First-principles data

- MnSe₅Th₂ (C2/c): r2SCAN+rVV10 DOS effective mass md* of the conduction band 3.7 m_0, effective density of states at the conduction band edge at room temperature 1.8e+20 cm^-3, energy of the next same-spin conduction band above the lowest conduction band 0.14 eV, valence-band hole effective mass 0.75 m_0, density-of-states mass md* for holes 1.1 m_0, effective valence band density of states (300 K) 2.7e+19 cm^-3
- Co₃Cu₃O₁₆Te₂ (P1): r2SCAN+U DOS effective mass md* of the conduction band 7.5 m_0, effective density of states at the conduction band edge at room temperature 5.1e+20 cm^-3, energy of the next same-spin conduction band above the lowest conduction band 0.01 eV, energy of the opposite-spin conduction band minimum above the CBM 0.03 eV, valence-band hole effective mass 6.7 m_0, density-of-states mass md* for holes 5.4 m_0
- Tl2CuNiCl6 (I4/mmm): r2SCAN+U DOS effective mass md* of the conduction band 8.0 m_0, effective density of states at the conduction band edge at room temperature 5.7e+20 cm^-3, energy of the next same-spin conduction band above the lowest conduction band 1.29 eV, valence-band hole effective mass 1.8 m_0, density-of-states mass md* for holes 8.5 m_0, effective valence band density of states (300 K) 6.3e+20 cm^-3
- La₂MgO₆Ru (R3̄): r²SCAN DOS effective mass md* of the conduction band 5.8 m_0, effective density of states at the conduction band edge at room temperature 3.5e+20 cm^-3, energy of the next same-spin conduction band above the lowest conduction band 0.00 eV, energy of the opposite-spin conduction band minimum above the CBM 2.02 eV, valence-band hole effective mass 4.5 m_0, density-of-states mass md* for holes 7.5 m_0
- Ba₂N₈Si₅ (Pmn2₁): r²SCAN DOS effective mass md* of the conduction band 2.4 m_0, effective density of states at the conduction band edge at room temperature 9.6e+19 cm^-3, energy of the next conduction band above the lowest one 0.17 eV, valence-band hole effective mass 2.1 m_0, density-of-states mass md* for holes 5.3 m_0, effective valence band density of states (300 K) 3.1e+20 cm^-3
- NdB3O6 (C2/c): r²SCAN DOS effective mass md* of the conduction band 7.1 m_0, effective density of states at the conduction band edge at room temperature 4.7e+20 cm^-3, energy of the next conduction band above the lowest one 0.29 eV, valence-band hole effective mass 2.4 m_0, density-of-states mass md* for holes 4.0 m_0, effective valence band density of states (300 K) 2e+20 cm^-3
- BLi₃O₇SiSn (P2₁/m): r²SCAN DOS effective mass md* of the conduction band 0.57 m_0, effective density of states at the conduction band edge at room temperature 1.1e+19 cm^-3, energy of the next conduction band above the lowest one 1.18 eV, valence-band hole effective mass 8.8 m_0, density-of-states mass md* for holes 17 m_0, effective valence band density of states (300 K) 1.8e+21 cm^-3
- C₁₀H₁₈Cl₃EuN₂O₅ (P1̄): r2SCAN+rVV10 DOS effective mass md* of the conduction band 15 m_0, effective density of states at the conduction band edge at room temperature 1.5e+21 cm^-3, energy of the next same-spin conduction band above the lowest conduction band 0.01 eV, energy of the opposite-spin conduction band minimum above the CBM 2.95 eV, valence-band hole effective mass 7.1 m_0, density-of-states mass md* for holes 7.9 m_0